At the GFN1-xTB (tight binding) level, rock-salt AgCl (Fm-3m) shows a unit cell volume (8 atoms) of 173.7 Å³. At the MACE-MPA-0 (machine-learned potential) level, CoNiSi4 (P4/mmm) shows a unit cell volume of 78.82 Å³ and a number of atoms in the cell of 6. At the r²SCAN level, TlHf5N4 (R-3m) shows a unit cell volume (hexagonal axes, 30 atoms) of 410.7 Å³ and a volume per atom of 13.69 Å³. At the HSE06 level, ScHfIr2 (Cmmm) shows a unit cell volume (Z = 2) of 136.4 Å³. At the PBEsol level, Mo2Ag2CuAl3 (P4mm) shows a unit cell volume (8 atoms) of 119.6 Å³. According to modified Tersoff (force field), 2H-silicon has a unit cell volume (4 atoms) of 80.01 Å³ and a volume per atom of 20.00 Å³. According to PBEsol, palmierite-type Sr3P2O8 has a unit cell volume (hexagonal axes, 39 atoms) of 493.9 Å³ and a volume per atom of 12.66 Å³. According to r²SCAN+rVV10, Be2(CO3)F2 (P321) has a unit cell volume (8 atoms) of 73.36 Å³. According to LDA, TaAl (Cmmm) has a unit cell volume of 63.52 Å³, a number of formula units Z of 2 and a volume per atom of 15.88 Å³. According to GFN1-xTB (tight binding), Pt (platinum) has a unit cell volume (4 atoms) of 69.09 Å³. At the r²SCAN level, Y11Mg9Ni4 (Cmmm) shows a unit cell volume of 1176 Å³, a number of atoms in the cell of 48 and a volume per atom of 24.49 Å³. At the r²SCAN level, Ca3Ni4As4 (Immm) shows a unit cell volume of 365.2 Å³ and a number of atoms in the cell of 22. At the r²SCAN level, Y2Cu2MgS5 (P2_1/c) shows a unit cell volume of 1525 Å³, a number of formula units Z of 8 and a volume per atom of 19.06 Å³. At the PBEsol level, WAg12 (Im-3) shows a unit cell volume (Z = 2) of 447.2 Å³. At the r²SCAN+rVV10 level, CsNbBr6 (cesium hexabromoniobate(V)) (F-43m) shows a unit cell volume (Z = 4) of 1180 Å³. According to LDA, YAgS2 (C2/m) has a unit cell volume of 343.7 Å³ and a number of formula units Z of 4. At the PET-OMat-S (machine-learned potential) level, ordered GaP0.2As0.4Sb0.4 (Imm2) shows a unit cell volume (20 atoms) of 511.8 Å³. At the r²SCAN level, CsRh3PbSe2 (R-3m) shows a unit cell volume (hexagonal axes) of 582.3 Å³ and a number of formula units Z of 3. According to PBE+D3(BJ), In2Ga2Se3Te (P3m1) has a unit cell volume of 224.9 Å³ and a number of formula units Z of 1. According to PBEsol, half-Heusler niobium iron antimonide has a unit cell volume (Z = 4) of 204.1 Å³ and a volume per atom of 17.01 Å³. According to BLYP, Ni (Fm-3m) has a unit cell volume of 45.76 Å³, a number of atoms in the cell of 4 and a volume per atom of 11.44 Å³. At the PET-OMat-S (machine-learned potential) level, AgAlSe2 (silver aluminum selenide) (P3m1) shows a unit cell volume (Z = 1) of 87.91 Å³ and a volume per atom of 21.98 Å³. According to r²SCAN, Fe4AlSi3 (Im-3m) has a unit cell volume (128 atoms) of 1332 Å³ and a volume per atom of 10.41 Å³. According to r²SCAN, InAl5As6 (C222) has a unit cell volume of 568.9 Å³ and a number of atoms in the cell of 24.